Simulation summary

crystal & symmetry & case & theory & remark & result \\
\hline
cubic Ti$_{3}$Mn & Fm$\bar{3}$m & - & r2SCAN+rVV10 & - & modulus of elasticity in shear 53 GPa; modulus of elasticity in tension 133 GPa \\
monoclinic HgZn$_{2}$Te$_{3}$ & Cc & Sm replacing Hg, in the growth that favours it most & r2SCAN+rVV10 with HSE06 band edges & further charges may be stable & defect formation energy at the valence band maximum (q = +1) 1.11 eV; defect formation energy at the valence band maximum (q = -1) 3.88 eV \\
orthorhombic MgAuO$_{2}$ & Cmmm & at 600 K & r2SCAN & - & lattice thermal conductivity along the a axis within a single 100 nm grain 4.7 W/m·K; grain-interior phonon thermal conductivity parallel to b at 100 nm grain size 3.1 W/m·K; grain-interior phonon thermal conductivity parallel to c at 100 nm grain size 6.7 W/m·K \\
monoclinic SrBiO$_{2}$F & P2$_{1}$/m & - & r2SCAN & - & 1D u$_{rms}$(Sr) at 298 K 0.098 angstrom; 1D u$_{rms}$(Bi) at 298 K 0.101 angstrom; 1D u$_{rms}$(O) at 298 K 0.117 angstrom; 1D u$_{rms}$(F) at 298 K 0.128 angstrom \\
orthorhombic Ga$_{2}$TaAsO$_{8}$ & Cmmm & - & r2SCAN+D3(BJ) & - & theoretical E$_{gap}$ 1.7 eV \\
VSiSb & P4/nmm & on the lattice of NbSiSb & PBEsol & - & average DOS within approximately ±0.2 eV of the Fermi level 0.313 states/eV per atom; intraband plasma frequency ω$_{p}$ (isotropic average) 1.699 eV; in-plane Drude plasma frequency 1.698 eV; ω$_{p}$ ∥ c 1.700 eV; product of resistivity and electron mean free path, averaged over directions 49.62 10⁻¹⁶ Ω m²; ρλ perpendicular to the c-axis 46.67 10⁻¹⁶ Ω m² \\
hexagonal ErCuIn & P$\bar{6}$2m & - & r2SCAN & - & ρ$_{calc}$ 9.42 g/cc; ΔE vs. competing phases -40 meV/atom; total DOS at the Fermi energy 0.35 per eV per atom \\
β-Si$_{3}$N$_{4}$ & - & Ti replacing Si neighboring Ge replacing Si & r2SCAN & Ge_Si–Ti_Si(-3) has rearranged away from the named sites; some electrons of Ge_Si–Ti_Si(-3) may be the host's own & metastable (2−/3−) CTL above the VBM 4.08 eV \\
Rb2CoS2 & Ibam & - & r2SCAN+rVV10 & - & magnitude of C$_{Q}$(Co) 19.7 MHz; highest-frequency Co NQR line 4.07 MHz; V$_{zz}$(S) -4.07 ×10²¹ V/m²; η of the EFG at S 0.01; magnitude of C$_{Q}$(S) 6.83 MHz; highest-frequency S NQR line 3.42 MHz \\
orthorhombic CsZnI$_{3}$ & Cmc2$_{1}$ & at 1.5 GPa & LDA & - & atomic volume 36 Å³/atom \\
quadruple perovskite SmCu3Mn4O12 & - & - & r2SCAN+U & - & atomic volume 10 Å³/atom \\
perovskite SrBiO$_{3}$ & - & (001)-oriented surface, O termination above 2 Sr, from the bulk band edges & HSE06 & - & surface EA 2.4 eV \\
monoclinic Cu2SiS3 & Cc & (201) surface, ending in S over Si (out of SiS), S (out of CuS) and Cu, from the bulk band edges & HSE06 & - & surface EA 4.0 eV \\
Ac2MgNpS6 & P21/c & - & r2SCAN+rVV10 & - & Bader volume averaged over Mg sites 5.7 Å^3; Bader volume averaged over Ac sites 24.4 Å^3; Bader volume averaged over Np sites 18.4 Å^3; Bader volume averaged over S sites 29.3 Å^3 \\
orthorhombic ZnTi$_{2}$GeS$_{6}$ & Imma & - & PET-MAD, harmonic, on a structure that the potential relaxed and DFT didn't & - & minimum optical mode frequency at Γ from a machine-learning force field (MLFF, imaginary modes negative) 46 1/cm; highest zone-centre mode wavenumber from an ML force field neglecting LO/TO splitting 392 1/cm; MLIP-predicted frequency of the softest cell-doubling mode (negative for an unstable mode) 34 1/cm; largest imaginary phonon frequency from a machine-learning potential (given as negative, 0 if none) 0 1/cm; highest phonon frequency from a machine-learned interatomic potential 394 1/cm; average phonon frequency from a machine-learning interatomic potential 206 1/cm \\
orthorhombic ordered CdS$_{0.25}$Se$_{0.75}$ & Pmn2$_{1}$ & - & Stillinger-Weber (force field) & - & lowest Γ-point phonon frequency excluding acoustic modes (imaginary reported as negative) 76.42 1/cm \\